{"compound": "Ba2Sr4Er3Nb3O18", "space_group": "P-3, trigonal", "system": "ISPIN = 1", "method": "r²SCAN+rVV10", "volume [Å³ per atom]": 14}
{"compound": "ScInN2", "space_group": "Cmmm", "method": "DFT (LDA)", "volume [Å³ per atom]": 12}
{"compound": "CuAgSe4O10", "space_group": "P-1, triclinic", "method": "r²SCAN+D4", "volume [Å³ per atom]": 15}
{"compound": "ordered Sc2Se1.5Te1.5", "space_group": "R-3m, rhombohedral", "system": "(0001) biaxial strain, ε = +1.5%", "method": "r²SCAN+D3(BJ)", "volume [Å³ per atom]": 27}
{"compound": "Rh6GeB3", "space_group": "P2_1/m, monoclinic", "method": "DFT (r2SCAN)", "volume [Å³ per atom]": 12}
{"compound": "ordered SnSSe0.25Te0.75", "space_group": "P3m1, trigonal", "method": "r²SCAN+D3(BJ)", "volume [Å³ per atom]": 27}
{"compound": "Zr2GaN", "space_group": "P6_3/mmc, hexagonal", "method": "DFT (r2SCAN)", "volume [Å³ per atom]": 16}
{"compound": "GaAl3N3As", "space_group": "P3m1, trigonal", "system": "(0001) biaxial strain, ε = -2.4%", "method": "hybrid DFT (HSE06)", "volume [Å³ per atom]": 13}